V2Rh5Pt (Amm2) by r2SCAN => E above hull 0.0 meV/atom, cohesive energy of the solid 5.73 eV/atom, DOS(E_F) 0.58 per eV per atom, unrenormalised electronic heat capacity coefficient 11.04 mJ/(mol K²), density 12.39 g cm⁻³, formation energy with SOC -0.452 eV/atom
Li9NS3 (Pm-3m) by r2SCAN => vibrational entropy at 50 K 6 J/(mol K), vibrational entropy at 100 K 43 J/(mol K), vibrational entropy at 200 K 147 J/(mol K), vibrational entropy at 298 K 240 J/(mol K), vibrational entropy at 600 K 441 J/(mol K), vibrational entropy at 1000 K 601 J/(mol K)
Sr6Ga2N (Fm-3m) by r2SCAN => E above hull 58 meV/atom, cohesive energy of the solid 2.76 eV/atom, DOS(E_F) 0.56 per eV per atom, unrenormalised electronic heat capacity coefficient 11.79 mJ/(mol K²), density 3.83 g cm⁻³
La2TaMoN5 (P21) by r2SCAN => E above hull 100 meV/atom, cohesive energy of the solid 6.33 eV/atom, DOS(E_F) 0.11 per eV per atom, unrenormalised electronic heat capacity coefficient 2.43 mJ/(mol K²), density 8.08 g cm⁻³, formation energy with SOC -1.286 eV/atom
FeMn4 (I4/m) by PBEsol+DMFT (remark: not the ground state) => coefficient of the T-linear term in the electronic heat capacity 33.265 mJ/(mol K²)
Zr2TaGa2 (P4/mbm) by r2SCAN => E above hull 55 meV/atom, cohesive energy of the solid 5.53 eV/atom, DOS(E_F) 0.69 per eV per atom, unrenormalised electronic heat capacity coefficient 8.10 mJ/(mol K²), density 8.94 g cm⁻³, formation energy with SOC -0.527 eV/atom
Ba2Mg6ZnGa (R-3m) by r2SCAN => E above hull 71 meV/atom, cohesive energy of the solid 1.98 eV/atom, DOS(E_F) 0.36 per eV per atom, unrenormalised electronic heat capacity coefficient 8.4 mJ/(mol K²), density 3.22 g cm⁻³
Ta6PdPt (Pm-3) by PBEsol+DMFT => coefficient of the T-linear term in the electronic heat capacity 16.512 mJ/(mol K²)
Ca2AgGe (Fm-3m) by r2SCAN => E above hull 47 meV/atom, cohesive energy of the solid 3.25 eV/atom, DOS(E_F) 0.49 per eV per atom, unrenormalised electronic heat capacity coefficient 4.64 mJ/(mol K²), density 4.52 g cm⁻³
Ba12V4O19 (C2/m) by r2SCAN+U => E above hull 27 meV/atom, DOS(E_F) 0.30 per eV per atom, unrenormalised electronic heat capacity coefficient 25.2 mJ/(mol K²), density 5.70 g cm⁻³
HfCoGe (P-62m) by r2SCAN => E above hull 57 meV/atom, cohesive energy of the solid 5.56 eV/atom, DOS(E_F) 0.05 per eV per atom, unrenormalised electronic heat capacity coefficient 0.36 mJ/(mol K²), density 11.48 g cm⁻³, formation energy with SOC -0.575 eV/atom
Sr2MgIr3Ga4 (P-4m2) by r2SCAN => E above hull 82 meV/atom, cohesive energy of the solid 4.34 eV/atom, DOS(E_F) 0.52 per eV per atom, unrenormalised electronic heat capacity coefficient 12.2 mJ/(mol K²), density 8.86 g cm⁻³, formation energy with SOC -0.525 eV/atom
TiNiCo4 (F-43m) by PBEsol+DMFT => coefficient of the T-linear term in the electronic heat capacity 80.10 mJ/(mol K²)
Sr2Cu3InGa4 (P-4m2) by r2SCAN => E above hull 65 meV/atom, cohesive energy of the solid 3.25 eV/atom, DOS(E_F) 0.40 per eV per atom, unrenormalised electronic heat capacity coefficient 9.5 mJ/(mol K²), density 6.34 g cm⁻³
RbCu4S3 (P4/mmm) by r2SCAN => E above hull 10 meV/atom, cohesive energy of the solid 3.67 eV/atom, DOS(E_F) 0.46 per eV per atom, unrenormalised electronic heat capacity coefficient 8.80 mJ/(mol K²), density 5.04 g cm⁻³; vs experiment: density 4.975 g/cm³ (tetragonal, X-ray density)
amorphous 75.8SiO2-24.2Y2O3 (mol%) by r2SCAN+rVV10 (remark: a learned potential made the glass) => vibrational entropy at 300 K 2.01 k_B per atom, zero-point energy (ZPE) 88.5 meV/atom
UAsTe (I4/mmm) by r2SCAN => E above hull 0.0 meV/atom, cohesive energy of the solid 4.55 eV/atom, DOS(E_F) 0.67 per eV per atom, unrenormalised electronic heat capacity coefficient 4.77 mJ/(mol K²), density 9.36 g cm⁻³, formation energy with SOC -1.000 eV/atom; vs experiment: density 9.836 g/cm³ (UGeTe type, X-ray diffraction)
Ba2Pd5Sb4 (Fmmm) by r2SCAN+rVV10 => E above hull 96 meV/atom, cohesive energy of the solid 4.17 eV/atom, DOS(E_F) 0.35 per eV per atom, unrenormalised electronic heat capacity coefficient 9.1 mJ/(mol K²), density 8.00 g cm⁻³, formation energy with SOC -0.719 eV/atom
La8Ge3SbTe4 (R-3m) by r2SCAN+rVV10 => E above hull 0.0 meV/atom, cohesive energy of the solid 5.24 eV/atom, DOS(E_F) 0.20 per eV per atom, unrenormalised electronic heat capacity coefficient 7.5 mJ/(mol K²), density 6.17 g cm⁻³, formation energy with SOC -1.562 eV/atom
Ca6MgIn (I4/mmm) by r2SCAN => E above hull 41 meV/atom, cohesive energy of the solid 2.25 eV/atom, DOS(E_F) 0.77 per eV per atom, unrenormalised electronic heat capacity coefficient 14.64 mJ/(mol K²), density 2.18 g cm⁻³
Ba2Zn3In4Ga (P-4m2) by r2SCAN => E above hull 38 meV/atom, cohesive energy of the solid 2.52 eV/atom, DOS(E_F) 0.34 per eV per atom, unrenormalised electronic heat capacity coefficient 8.1 mJ/(mol K²), density 6.48 g cm⁻³
Ti2Fe4Ga3 (P-3m1) by r2SCAN => E above hull 101 meV/atom, cohesive energy of the solid 4.26 eV/atom, DOS(E_F) 0.51 per eV per atom, unrenormalised electronic heat capacity coefficient 10.71 mJ/(mol K²), density 7.43 g cm⁻³
TaNbGe4 (C2/m) by r2SCAN => E above hull 81 meV/atom, cohesive energy of the solid 5.18 eV/atom, DOS(E_F) 0.27 per eV per atom, unrenormalised electronic heat capacity coefficient 3.90 mJ/(mol K²), density 9.66 g cm⁻³, formation energy with SOC -0.195 eV/atom
Ti4Al3 (P6/mmm) by PBEsol+DMFT => coefficient of the T-linear term in the electronic heat capacity 10.822 mJ/(mol K²)